K4Ba3PaO8 (C2/m) by r²SCAN => effective valence band density of states (300 K) 1.5e+20 cm^-3, energy separation to the next valence band of the same spin 0.00 eV, E_VBM − E_VBM(opposite spin) 0.00 eV
CoFeAlO4 (P41) by r2SCAN+U => effective valence band density of states (300 K) 3.1e+19 cm^-3, energy separation to the next valence band of the same spin 0.10 eV, E_VBM − E_VBM(opposite spin) 0.25 eV
C30H24MnN4O8 (No. 2) by r2SCAN+rVV10 => effective valence band density of states (300 K) 6.7e+20 cm^-3, energy separation to the next valence band of the same spin 0.28 eV, E_VBM − E_VBM(opposite spin) 1.74 eV
K2Pu3Cl8 (C2/m) by r2SCAN+rVV10 => effective valence band density of states (300 K) 1.5e+20 cm^-3, energy separation to the next valence band of the same spin 0.17 eV
RbCdPuTe3 (No. 63) by r2SCAN+rVV10 => effective valence band density of states (300 K) 6.9e+18 cm^-3, energy separation to the next valence band of the same spin 0.20 eV, E_VBM − E_VBM(opposite spin) 0.65 eV
RbCaVBr6 (No. 149) by r2SCAN+U+rVV10 => effective valence band density of states (300 K) 4.3e+20 cm^-3, energy separation to the next valence band of the same spin 0.11 eV, E_VBM − E_VBM(opposite spin) 0.52 eV
MgFe2O(PO4)2 (No. 62) by r2SCAN+U => effective valence band density of states (300 K) 1.1e+21 cm^-3, energy separation to the next valence band of the same spin 0.00 eV, E_VBM − E_VBM(opposite spin) 0.01 eV
InGa2UCl8 (No. 10) by r2SCAN+rVV10 => effective valence band density of states (300 K) 1.9e+20 cm^-3, energy separation to the next valence band of the same spin 0.01 eV
SrBi7Ti6O24 (No. 1) by r²SCAN => effective valence band density of states (300 K) 5.9e+19 cm^-3, energy separation to the next valence band of the same spin 0.08 eV, E_VBM − E_VBM(opposite spin) 0.08 eV